r²SCAN+U run on CoRhF6 (C2, no. 5) finished: energy above hull = 10 meV/atom, density = 4.87 g/cm³
r²SCAN+rVV10 run on CaSe2 (Pa-3, no. 205) finished: energy above hull = 98 meV/atom, cohesive energy = 4.00 eV/atom, density = 3.93 g/cm³
r²SCAN+rVV10 run on Na2PoCl6 (Pnnm, no. 58) finished: energy above hull = 0.0 meV/atom, cohesive energy = 2.89 eV/atom, density = 3.16 g/cm³, formation energy with spin-orbit coupling = -1.424 eV/atom
r²SCAN+U run on TlCu3Co4O12 (Im-3, no. 204) (remark: One compound that might be among its lowest competing phases, Cu5Co19O32 (structure by analogy, space group R3m, with 56 atoms in its primitive cell), went uncalculated, so the energy above the hull may be too low) finished: energy above hull = 51 meV/atom
r²SCAN+rVV10 run on Rb2Li2PaS4 (C2/m, no. 12) finished: energy above hull = 0.0 meV/atom, cohesive energy = 4.38 eV/atom, density = 4.08 g/cm³, formation energy with spin-orbit coupling = -1.703 eV/atom
DFT-r2SCAN run on In3AlN4 (Cm) finished: energy above hull = 69 meV/atom, cohesive energy = 4.16 eV/atom, density = 6.26 g/cm³
DFT-r2SCAN run on CsThReN4 (P2_1/m, no. 11) finished: energy above hull = 0.0 meV/atom, cohesive energy = 5.68 eV/atom, density = 6.69 g/cm³, formation energy with spin-orbit coupling = -0.906 eV/atom
r²SCAN+rVV10 run on C13H18O2 (P-1, no. 2) finished: energy above hull = 122 meV/atom, cohesive energy = 4.69 eV/atom, density = 1.33 g/cm³
r²SCAN+rVV10 run on TlCdAsBr6 (P312, no. 149) finished: energy above hull = 61 meV/atom, cohesive energy = 2.46 eV/atom, density = 4.86 g/cm³, formation energy with spin-orbit coupling = -0.704 eV/atom
DFT-r2SCAN run on Rb2Sc3F11 (P2_1/m, no. 11) finished: energy above hull = 5 meV/atom, cohesive energy = 5.45 eV/atom, density = 3.51 g/cm³
r²SCAN+rVV10 run on Tl4GeCl6 (Cc, no. 9) finished: energy above hull = 55 meV/atom, cohesive energy = 3.05 eV/atom, density = 5.60 g/cm³, formation energy with spin-orbit coupling = -1.043 eV/atom
r²SCAN+U run on AcCdCr2O8 (I-4m2, no. 119) finished: energy above hull = 70 meV/atom, density = 5.27 g/cm³, formation energy with spin-orbit coupling = -2.160 eV/atom
DFT-r2SCAN run on InAlO3 (Pnma, no. 62) finished: energy above hull = 47 meV/atom, cohesive energy = 5.44 eV/atom, density = 6.44 g/cm³
DFT-r2SCAN run on SrPbTeO6 (P-31c, no. 163) finished: energy above hull = 0.0 meV/atom, cohesive energy = 4.31 eV/atom, density = 6.28 g/cm³, formation energy with spin-orbit coupling = -1.615 eV/atom
r²SCAN+rVV10 run on Ca2CeThAs4 (P2/m, no. 10) finished: energy above hull = 1 meV/atom, cohesive energy = 4.97 eV/atom, density = 5.83 g/cm³, formation energy with spin-orbit coupling = -1.557 eV/atom
r²SCAN+rVV10 run on C11H14ClNO3S (P-1) finished: energy above hull = 219 meV/atom, cohesive energy = 4.63 eV/atom, density = 1.52 g/cm³
r²SCAN+rVV10 run on C11H19NO6 (P-1, no. 2) finished: energy above hull = 96 meV/atom, cohesive energy = 4.58 eV/atom, density = 1.48 g/cm³
DFT-r2SCAN run on CeAg2ZnF8 (P-1, no. 2) finished: energy above hull = 70 meV/atom, cohesive energy = 4.17 eV/atom, density = 5.55 g/cm³
r²SCAN+rVV10 run on CsMgAuSe2 (Cmme) finished: energy above hull = 0.0 meV/atom, cohesive energy = 3.49 eV/atom, density = 5.83 g/cm³, formation energy with spin-orbit coupling = -1.120 eV/atom
DFT-r2SCAN run on CdGe2O5 (P-1) finished: energy above hull = 7 meV/atom, cohesive energy = 4.58 eV/atom, density = 6.24 g/cm³
DFT-r2SCAN run on Ag3BiF7 (Cm, no. 8) finished: energy above hull = 39 meV/atom, cohesive energy = 3.25 eV/atom, density = 6.42 g/cm³, formation energy with spin-orbit coupling = -1.652 eV/atom
DFT-r2SCAN run on BaCu4Se3 (Cmcm, no. 63) finished: energy above hull = 9 meV/atom, cohesive energy = 3.86 eV/atom, density = 6.52 g/cm³
r²SCAN+U run on MgV2O4 (Cm, no. 8) finished: energy above hull = 38 meV/atom, density = 4.23 g/cm³; vs experiment: MgV2O4 (spinel, Fd-3m): density 4.246 g/cm³ (X-ray density)
DFT-r2SCAN run on LiTlO2 (I4_1/amd, no. 141) finished: energy above hull = 41 meV/atom, cohesive energy = 3.57 eV/atom, density = 8.46 g/cm³, formation energy with spin-orbit coupling = -1.214 eV/atom